Simulation summary

Compound & Symmetry & System & Method & Remark & Static dielectric constant κ & measured \\
\hline
Na2Cd(PO4)F & Pnma & - & r2SCAN meta-GGA & - & 6.6 & - \\
cubic ScBa$_2$SbO$_6$ & Fm$\bar{3}$m & - & r2SCAN meta-GGA & - & 20.2 & ScBa2SbO6 (tetragonal): static permittivity = 24.3 (at 1 MHz) \\
rhombohedral MgLiH$_3$ & R3c & +1.5% shear strain between [11-20] and [1-100] & DFT (PBEsol) & - & 10.7 & - \\
Ag2CdO4 & I41/a & - & DFT (PBEsol) & doubtful & 14.6 & - \\